First-principles data

Cu₂AgIn₃ (P4̄m2) / r²SCAN / formation energy: -0.02 eV per atom
SrPd2GaSn (P4/nmm) / r²SCAN / mean Bader basin volume (Sr): 19.1 Å³ / mean Bader basin volume (Pd): 23.8 Å³ / mean Bader basin volume (Ga): 18.1 Å³ / mean Bader basin volume (Sn): 24.0 Å³
rock-salt LaP (Fm3̄m), point defect Pᵢ, under the most favorable growth conditions for the defect / r²SCAN+rVV10 with HSE06 band edges (remark: further charges may be stable) / formation energy with Fermi level in mid gap: 1.46 eV
R-3 ZnPdF6(01-12) on R-3c Al2O3(01-12) / r²SCAN+rVV10 with HSE06 band edges / valence offset (film less substrate): -0.599 eV / conduction offset (film less substrate): -4.89 eV
CdZn3S4 (R3m), neutral S vacancy (site 1 of 4), 32-atom cell, from the pure elements / PET-OMAD-S (machine-learned potential) / formation energy: 3.70 eV
HfNb2Pt (P42/mmc) / LDA / volume: 17.3 Å³ per atom
BiMnO₄ (I4₁md) / r²SCAN+U / states at the Fermi level: 0.11 per eV per atom
SrSeO₃ (P2₁/m), point defect Ni_Sr / r²SCAN with HSE06 band edges / transition level above valence band (+1/0): 0.71 eV / transition level below conduction band (+1/0): 4.43 eV / transition level above valence band (0/-1): 3.76 eV / transition level below conduction band (0/-1): 1.39 eV / transition level above valence band (-1/-2): 4.02 eV / transition level below conduction band (-1/-2): 1.13 eV